compound; symmetry; system; functional; result
ordered MgTe0.8S0.2; I-4m2; mobile electrons; r2SCAN with spin–orbit coupling; "highest power factor over relaxation time (300 K) 2.1 ×10¹⁰ W/(m K² s); highest power factor over relaxation time (600 K) 7.0 ×10¹⁰ W/(m K² s); highest power factor over relaxation time (900 K) 16 ×10¹⁰ W/(m K² s)"
Ba3SiS5; Pnma; at 600 K; r2SCAN+rVV10; "cubic forces at classical thermal displacements percent of harmonic 26; four phonon percent of heat carrying phonons scattering 14; tunnelling percent of conductivity 32"
BaMgCu2P2; P-3m1; -; OFR2; volume 18 Å³ per atom
Sr2(O2)F2; C2/m; -; DFT-r2SCAN; "rms displacement along one axis at 0 K (Sr) 0.039 Å; rms displacement along one axis at 0 K (O) 0.063 Å; rms displacement along one axis at 0 K (F) 0.065 Å"
La7Sn3C2; Cmmm; -; DFT-r2SCAN; "colour CIELAB (L*) 75; colour CIELAB (a*) 1; colour CIELAB (b*) 2; colour CIELAB (C*) 2"
Al4NP2Sb; P3m1; -; DFT-r2SCAN; volume 20 Å³ per atom
hexavanadium tridecaoxide (V6O13); Fmmm; (0 1 2) facet, outermost layer 0.5 O (out of VO), subsurface V; DFT-r2SCAN; tensile surface stress averaged over directions 0.6 N/m
VBO4; I-4; -; r2SCAN with spin–orbit coupling; r2SCAN gap with the coupling 3.30 eV